First-principles data

Formula; Symmetry; Case; Theory; Remark; Result
BiSc3S6; P21/m; mobile holes (h⁺); r2SCAN + SOC; -; "Seebeck coefficient (1e+18 cm⁻³ doping, 900 K) 677 μV K⁻¹; Seebeck coefficient (1e+19 cm⁻³ doping, 900 K) 479 μV K⁻¹; Seebeck coefficient (1e+20 cm⁻³ doping, 900 K) 285 μV K⁻¹; Seebeck coefficient (1e+21 cm⁻³ doping, 900 K) 119 μV K⁻¹"
caesium zirconium chloride; Fm-3m; mobile holes (h⁺); HSE06 + SOC; -; "Seebeck coefficient (1e+18 cm⁻³ doping, 900 K) 842 μV K⁻¹; Seebeck coefficient (1e+19 cm⁻³ doping, 900 K) 644 μV K⁻¹; Seebeck coefficient (1e+20 cm⁻³ doping, 900 K) 445 μV K⁻¹; Seebeck coefficient (1e+21 cm⁻³ doping, 900 K) 248 μV K⁻¹"
scandium sesquitelluride; C2/m; mobile holes (h⁺); r2SCAN + SOC; The undoped crystal's own electrons and holes change the coefficient by 10 μV/K or more up to 10¹⁹ per cm³ at 300 K, up to 10²⁰ at 600 K and up to 10²⁰ at 900 K, and the second set's often at heavier doping and lower temperature too. Those values, of which some even have their sign reversed, hang on the overlap, and on giving electrons and holes the same relaxation time. r2SCAN can close a real gap. HSE06 gives these bands a gap of 0.22 eV; "Seebeck coefficient (1e+18 cm⁻³ doping, 900 K) -13 μV K⁻¹; Seebeck coefficient (1e+19 cm⁻³ doping, 900 K) -4 μV K⁻¹; Seebeck coefficient (1e+20 cm⁻³ doping, 900 K) 63 μV K⁻¹"
HgCdTeS; R3m; conduction-band electrons; r2SCAN + SOC; The undoped crystal's own electrons and holes change the coefficient by 10 μV/K or more up to 10¹⁹ per cm³ at 300 K, up to 10¹⁹ at 600 K and up to 10¹⁹ at 900 K, and the second set's often at heavier doping and lower temperature too. Those values hang on the gap, and on giving electrons and holes the same relaxation time. r2SCAN can close a real gap. HSE06 gives these bands a gap of 0.04 eV; "Seebeck coefficient (1e+18 cm⁻³ doping, 900 K) -23 μV K⁻¹; Seebeck coefficient (1e+19 cm⁻³ doping, 900 K) -50 μV K⁻¹; Seebeck coefficient (1e+20 cm⁻³ doping, 900 K) -83 μV K⁻¹"
BaYCuSe3; Cmcm; conduction-band electrons; HSE06 + SOC; -; "Seebeck coefficient (1e+18 cm⁻³ doping, 900 K) -562 μV K⁻¹; Seebeck coefficient (1e+19 cm⁻³ doping, 900 K) -365 μV K⁻¹; Seebeck coefficient (1e+20 cm⁻³ doping, 900 K) -179 μV K⁻¹"
Na2ZnSi2O6; Fdd2; conduction-band electrons; r2SCAN + SOC; -; "Seebeck coefficient (1e+18 cm⁻³ doping, 900 K) -542 μV K⁻¹; Seebeck coefficient (1e+19 cm⁻³ doping, 900 K) -345 μV K⁻¹; Seebeck coefficient (1e+20 cm⁻³ doping, 900 K) -162 μV K⁻¹"
ScInS3; P21/m; electrons; HSE06 + SOC; -; "Seebeck coefficient (1e+18 cm⁻³ doping, 900 K) -735 μV K⁻¹; Seebeck coefficient (1e+19 cm⁻³ doping, 900 K) -536 μV K⁻¹; Seebeck coefficient (1e+20 cm⁻³ doping, 900 K) -340 μV K⁻¹; Seebeck coefficient (1e+21 cm⁻³ doping, 900 K) -154 μV K⁻¹"
LaGaOS2; Pbcm; mobile holes (h⁺); r2SCAN + SOC; -; "Seebeck coefficient (1e+18 cm⁻³ doping, 900 K) 718 μV K⁻¹; Seebeck coefficient (1e+19 cm⁻³ doping, 900 K) 520 μV K⁻¹; Seebeck coefficient (1e+20 cm⁻³ doping, 900 K) 321 μV K⁻¹; Seebeck coefficient (1e+21 cm⁻³ doping, 900 K) 128 μV K⁻¹"
rock-salt stannous selenide; Fm-3m; conduction-band electrons; HSE06 + SOC; -; "Seebeck coefficient (1e+18 cm⁻³ doping, 900 K) -18 μV K⁻¹; Seebeck coefficient (1e+19 cm⁻³ doping, 900 K) -50 μV K⁻¹; Seebeck coefficient (1e+20 cm⁻³ doping, 900 K) -162 μV K⁻¹; Seebeck coefficient (1e+21 cm⁻³ doping, 900 K) -80 μV K⁻¹"
defect chalcopyrite CdAl2S4; I-4; holes; HSE06 + SOC; -; "Seebeck coefficient (1e+18 cm⁻³ doping, 900 K) 857 μV K⁻¹; Seebeck coefficient (1e+19 cm⁻³ doping, 900 K) 658 μV K⁻¹; Seebeck coefficient (1e+20 cm⁻³ doping, 900 K) 460 μV K⁻¹; Seebeck coefficient (1e+21 cm⁻³ doping, 900 K) 261 μV K⁻¹"
NdAuGe; P63mc; electrons; r2SCAN + SOC; The undoped crystal's own electrons and holes change the coefficient by 10 μV/K or more up to 10²¹ per cm³ at 300 K, up to 10²¹ at 600 K and up to 10²¹ at 900 K, and the second set's often at heavier doping and lower temperature too. Those values hang on the overlap, and on giving electrons and holes the same relaxation time. r2SCAN can close a real gap; "Seebeck coefficient (1e+18 cm⁻³ doping, 900 K) -14 μV K⁻¹; Seebeck coefficient (1e+19 cm⁻³ doping, 900 K) -14 μV K⁻¹; Seebeck coefficient (1e+20 cm⁻³ doping, 900 K) -15 μV K⁻¹; Seebeck coefficient (1e+21 cm⁻³ doping, 900 K) -28 μV K⁻¹"
Ag2SnF6; P42/mnm; conduction-band electrons; HSE06 + SOC; -; "Seebeck coefficient (1e+18 cm⁻³ doping, 900 K) -552 μV K⁻¹; Seebeck coefficient (1e+19 cm⁻³ doping, 900 K) -355 μV K⁻¹; Seebeck coefficient (1e+20 cm⁻³ doping, 900 K) -171 μV K⁻¹"
WNiP2; P63/mmc; electrons; r2SCAN + SOC; The undoped crystal's own electrons and holes change the coefficient by 10 μV/K or more up to 10²¹ per cm³ at 300 K, up to 10²¹ at 600 K and up to 10²¹ at 900 K, and the second set's often at heavier doping and lower temperature too. Those values hang on the overlap, and on giving electrons and holes the same relaxation time. r2SCAN can close a real gap. HSE06 gives these bands no gap; "Seebeck coefficient (1e+19 cm⁻³ doping, 900 K) -8 μV K⁻¹; Seebeck coefficient (1e+20 cm⁻³ doping, 900 K) -8 μV K⁻¹; Seebeck coefficient (1e+21 cm⁻³ doping, 900 K) -11 μV K⁻¹"
GaAl3N4; P-43m; conduction-band electrons; HSE06 + SOC; -; "Seebeck coefficient (1e+18 cm⁻³ doping, 900 K) -620 μV K⁻¹; Seebeck coefficient (1e+19 cm⁻³ doping, 900 K) -422 μV K⁻¹; Seebeck coefficient (1e+20 cm⁻³ doping, 900 K) -230 μV K⁻¹; Seebeck coefficient (1e+21 cm⁻³ doping, 900 K) -81 μV K⁻¹"
MgZn2O3; Immm; holes; r2SCAN + SOC; -; "Seebeck coefficient (1e+18 cm⁻³ doping, 900 K) 860 μV K⁻¹; Seebeck coefficient (1e+19 cm⁻³ doping, 900 K) 662 μV K⁻¹; Seebeck coefficient (1e+20 cm⁻³ doping, 900 K) 464 μV K⁻¹; Seebeck coefficient (1e+21 cm⁻³ doping, 900 K) 271 μV K⁻¹"
YAG (yttrium aluminium garnet); -; conduction-band electrons; HSE06; -; "Seebeck coefficient (1e+18 cm⁻³ doping, 900 K) -641 μV K⁻¹; Seebeck coefficient (1e+19 cm⁻³ doping, 900 K) -443 μV K⁻¹; Seebeck coefficient (1e+20 cm⁻³ doping, 900 K) -249 μV K⁻¹; Seebeck coefficient (1e+21 cm⁻³ doping, 900 K) -69 μV K⁻¹"
C12H2AgBr2N4; P-1; conduction-band electrons; r2SCAN + SOC; The undoped crystal's own electrons and holes change the coefficient by 10 μV/K or more up to 10¹⁸ per cm³ at 300 K, up to 10²⁰ at 600 K and up to 10²⁰ at 900 K, and the second set's often at heavier doping and lower temperature too. Those values, of which some even have their sign reversed, hang on the gap, and on giving electrons and holes the same relaxation time. r2SCAN usually makes a gap too narrow. HSE06 gives these bands a gap of 0.55 eV; "Seebeck coefficient (1e+18 cm⁻³ doping, 900 K) 62 μV K⁻¹; Seebeck coefficient (1e+19 cm⁻³ doping, 900 K) 54 μV K⁻¹; Seebeck coefficient (1e+20 cm⁻³ doping, 900 K) -30 μV K⁻¹; Seebeck coefficient (1e+21 cm⁻³ doping, 900 K) -62 μV K⁻¹"
Zn4(P2S6)3; C2/m; conduction-band electrons; HSE06 + SOC; -; "Seebeck coefficient (1e+18 cm⁻³ doping, 900 K) -685 μV K⁻¹; Seebeck coefficient (1e+19 cm⁻³ doping, 900 K) -486 μV K⁻¹; Seebeck coefficient (1e+20 cm⁻³ doping, 900 K) -287 μV K⁻¹; Seebeck coefficient (1e+21 cm⁻³ doping, 900 K) -73 μV K⁻¹"
Sr2CaBi2; P-3m1; mobile holes (h⁺); r2SCAN + SOC; The undoped crystal's own electrons and holes change the coefficient by 10 μV/K or more up to 10¹⁸ per cm³ at 600 K and up to 10¹⁹ at 900 K, and the second set's often at heavier doping and lower temperature too. Those values hang on the gap, and on giving electrons and holes the same relaxation time. r2SCAN usually makes a gap too narrow. HSE06 gives these bands a gap of 0.32 eV; "Seebeck coefficient (1e+18 cm⁻³ doping, 900 K) 0 μV K⁻¹; Seebeck coefficient (1e+19 cm⁻³ doping, 900 K) 288 μV K⁻¹; Seebeck coefficient (1e+20 cm⁻³ doping, 900 K) 185 μV K⁻¹; Seebeck coefficient (1e+21 cm⁻³ doping, 900 K) 61 μV K⁻¹"
Cu2SnO3; Imm2; conduction-band electrons; r2SCAN + SOC; The undoped crystal's own electrons and holes change the coefficient by 10 μV/K or more up to 10²¹ per cm³ at 300 K, up to 10²¹ at 600 K and up to 10²¹ at 900 K, and the second set's often at heavier doping and lower temperature too. Those values hang on the overlap, and on giving electrons and holes the same relaxation time. r2SCAN can close a real gap. HSE06 gives these bands no gap; "Seebeck coefficient (1e+18 cm⁻³ doping, 900 K) -26 μV K⁻¹; Seebeck coefficient (1e+19 cm⁻³ doping, 900 K) -26 μV K⁻¹; Seebeck coefficient (1e+20 cm⁻³ doping, 900 K) -31 μV K⁻¹; Seebeck coefficient (1e+21 cm⁻³ doping, 900 K) -65 μV K⁻¹"
Er2MgGe2; P4/mbm; mobile holes (h⁺); HSE06; -; "Seebeck coefficient (1e+18 cm⁻³ doping, 900 K) 3 μV K⁻¹; Seebeck coefficient (1e+19 cm⁻³ doping, 900 K) 3 μV K⁻¹; Seebeck coefficient (1e+20 cm⁻³ doping, 900 K) 3 μV K⁻¹; Seebeck coefficient (1e+21 cm⁻³ doping, 900 K) 3 μV K⁻¹"
Ge2TeSe; Pmc21; conduction-band electrons; HSE06 + SOC; -; "Seebeck coefficient (1e+18 cm⁻³ doping, 900 K) 55 μV K⁻¹; Seebeck coefficient (1e+19 cm⁻³ doping, 900 K) -117 μV K⁻¹; Seebeck coefficient (1e+20 cm⁻³ doping, 900 K) -201 μV K⁻¹; Seebeck coefficient (1e+21 cm⁻³ doping, 900 K) -98 μV K⁻¹"
Cu2CrS4; I-42m; mobile holes (h⁺); r2SCAN + SOC; The undoped crystal's own electrons and holes change the coefficient by 10 μV/K or more up to 10¹⁹ per cm³ at 600 K and up to 10²⁰ at 900 K, and the second set's often at heavier doping and lower temperature too. Those values hang on the gap, and on giving electrons and holes the same relaxation time. r2SCAN usually makes a gap too narrow. HSE06 gives these bands a gap of 1.15 eV; "Seebeck coefficient (1e+18 cm⁻³ doping, 900 K) 190 μV K⁻¹; Seebeck coefficient (1e+19 cm⁻³ doping, 900 K) 207 μV K⁻¹; Seebeck coefficient (1e+20 cm⁻³ doping, 900 K) 267 μV K⁻¹; Seebeck coefficient (1e+21 cm⁻³ doping, 900 K) 146 μV K⁻¹"
orthorhombic-I hafnium(IV) oxide; Pbca; mobile holes (h⁺); r2SCAN + SOC; -; "Seebeck coefficient (1e+18 cm⁻³ doping, 900 K) 867 μV K⁻¹; Seebeck coefficient (1e+19 cm⁻³ doping, 900 K) 668 μV K⁻¹; Seebeck coefficient (1e+20 cm⁻³ doping, 900 K) 470 μV K⁻¹; Seebeck coefficient (1e+21 cm⁻³ doping, 900 K) 276 μV K⁻¹"
hafnium(IV) selenide; R-3m; mobile holes (h⁺); r2SCAN + SOC; The undoped crystal's own electrons and holes change the coefficient by 10 μV/K or more up to 10¹⁸ per cm³ at 600 K and up to 10¹⁹ at 900 K, and the second set's often at heavier doping and lower temperature too. Those values hang on the gap, and on giving electrons and holes the same relaxation time. r2SCAN usually makes a gap too narrow. HSE06 gives these bands a gap of 0.83 eV; "Seebeck coefficient (1e+18 cm⁻³ doping, 900 K) 3 μV K⁻¹; Seebeck coefficient (1e+19 cm⁻³ doping, 900 K) 261 μV K⁻¹; Seebeck coefficient (1e+20 cm⁻³ doping, 900 K) 221 μV K⁻¹; Seebeck coefficient (1e+21 cm⁻³ doping, 900 K) 89 μV K⁻¹"
BaSe2F10; C2/c; conduction-band electrons; HSE06 + SOC; -; "Seebeck coefficient (1e+18 cm⁻³ doping, 900 K) -775 μV K⁻¹; Seebeck coefficient (1e+19 cm⁻³ doping, 900 K) -577 μV K⁻¹; Seebeck coefficient (1e+20 cm⁻³ doping, 900 K) -379 μV K⁻¹; Seebeck coefficient (1e+21 cm⁻³ doping, 900 K) -180 μV K⁻¹"
BaCa3Si10O6N12; P1; mobile holes (h⁺); HSE06 + SOC; -; "Seebeck coefficient (1e+18 cm⁻³ doping, 900 K) 722 μV K⁻¹; Seebeck coefficient (1e+19 cm⁻³ doping, 900 K) 524 μV K⁻¹; Seebeck coefficient (1e+20 cm⁻³ doping, 900 K) 326 μV K⁻¹; Seebeck coefficient (1e+21 cm⁻³ doping, 900 K) 136 μV K⁻¹"
rock-salt barium monotelluride; Fm-3m; mobile holes (h⁺); HSE06 + SOC; -; "Seebeck coefficient (1e+18 cm⁻³ doping, 900 K) 643 μV K⁻¹; Seebeck coefficient (1e+19 cm⁻³ doping, 900 K) 446 μV K⁻¹; Seebeck coefficient (1e+20 cm⁻³ doping, 900 K) 257 μV K⁻¹; Seebeck coefficient (1e+21 cm⁻³ doping, 900 K) 119 μV K⁻¹"
calcium molybdenum oxide; I41/amd; mobile holes (h⁺); r2SCAN + SOC; The holes are so heavy that they may hop rather than move in bands, which the calculation assumes; "Seebeck coefficient (1e+18 cm⁻³ doping, 900 K) 908 μV K⁻¹; Seebeck coefficient (1e+19 cm⁻³ doping, 900 K) 710 μV K⁻¹; Seebeck coefficient (1e+20 cm⁻³ doping, 900 K) 512 μV K⁻¹; Seebeck coefficient (1e+21 cm⁻³ doping, 900 K) 314 μV K⁻¹"
Ca3ZnO4; Pmn21; conduction-band electrons; r2SCAN + SOC; -; "Seebeck coefficient (1e+18 cm⁻³ doping, 900 K) -528 μV K⁻¹; Seebeck coefficient (1e+19 cm⁻³ doping, 900 K) -331 μV K⁻¹; Seebeck coefficient (1e+20 cm⁻³ doping, 900 K) -151 μV K⁻¹"
Ba2ZrTiN4; P4mm; mobile holes (h⁺); HSE06 + SOC; -; "Seebeck coefficient (1e+18 cm⁻³ doping, 900 K) 758 μV K⁻¹; Seebeck coefficient (1e+19 cm⁻³ doping, 900 K) 560 μV K⁻¹; Seebeck coefficient (1e+20 cm⁻³ doping, 900 K) 366 μV K⁻¹; Seebeck coefficient (1e+21 cm⁻³ doping, 900 K) 188 μV K⁻¹"
CaCl2-type calcium dibromide; -; mobile holes (h⁺); HSE06 + SOC; -; "Seebeck coefficient (1e+18 cm⁻³ doping, 900 K) 749 μV K⁻¹; Seebeck coefficient (1e+19 cm⁻³ doping, 900 K) 551 μV K⁻¹; Seebeck coefficient (1e+20 cm⁻³ doping, 900 K) 359 μV K⁻¹; Seebeck coefficient (1e+21 cm⁻³ doping, 900 K) 196 μV K⁻¹"